DFT results

[r²SCAN with HSE06 band edges] GaLiSi₂O₆ clinopyroxene in C2/c, #15, Hᵢ, in the growth that favours it most (remark: The perfect crystal gains by a distortion that a defect or a carrier set off in another calculation, so it is probably unstable at 0 K, and these numbers are for the undistorted form): defect formation energy ΔH_D,q (q = +1, E_F = E_V) = -2.37 eV, defect formation energy ΔH_D,q (q = -1, E_F = E_V) = 7.30 eV
[r²SCAN+U] NpCa₂Rb₂O₆ in C2/m, #12: opposite-spin valence band edge below the VBM = 0.14 eV, energy separation between the spin-up and spin-down conduction band minima = 0.14 eV
[r²SCAN+rVV10] Nb4MoS10 in R3m: saturation magnetisation μ_0M_s = 0.13 T, spin polarization at the Fermi level = -75 %
[r²SCAN with the coupling to phonons] CaSmGa4 in F-43m: linear specific heat coefficient at the r2SCAN level = 9.86 mJ/(mol K²)
[r2SCAN] SnGe₃C₂ in P3m1, #156, at 5 GPa: DOS within ~0.2 eV of E_F = 0.128 states/eV per atom
[r2SCAN] Yb2Pt2Pb in P4/mbm: PDOS(E_F) of ytterbium 5d orbitals per eV per atom of Yb = 0.38, PDOS(E_F) of ytterbium 4f orbitals per eV per atom of Yb = 1.39, PDOS(E_F) of platinum 5d orbitals per eV per atom of Pt = 0.33, PDOS(E_F) of lead 6s orbitals per eV per atom of Pb = 0.036, PDOS(E_F) of lead 6p orbitals per eV per atom of Pb = 0.80
[r2SCAN] Sr₇Ba in P6̄m2, #187: ΔE_hull = 0.0 meV atom⁻¹, cohesive energy per atom = 1.84 eV/atom, theoretical density = 2.68 g/cc
[HSE06] FeSrBaO₄ in Cmcm, #63: theoretical band gap in one spin channel = 2.37 eV